{"compound": "ThCr2Si2-type BaRh2As2", "space_group": "I4/mmm, tetragonal", "method": "SCAN", "unit cell volume [Å³]": 211.0, "number of atoms in the cell": 10}
{"compound": "Ge3Si7", "space_group": "Cm, monoclinic", "method": "PBE", "volume of the conventional unit cell [Å³]": 428.6, "number of formula units Z": 2, "volume per atom [Å³]": 21.43}
{"compound": "SrCaCl2Br2", "space_group": "P-1", "method": "PBEsol", "volume of the conventional unit cell [Å³]": 354.3, "number of atoms in the cell": 12}
{"compound": "LuGa3O6", "space_group": "C2/c, monoclinic", "method": "r2SCAN", "volume of the unit cell (40 atoms) [Å³]": 446.4}